Ba2SrWO6 (001) surface [I4/m], outermost layer O, subsurface 2 Ba, from the bulk band edges by HSE06 -> surface ionization energy 5.01 eV
Ga4TeSeS2 [Pm], sheet, 2 layers by HSE06+D3 (remark: doubtful) -> surface ionization energy 5.59 eV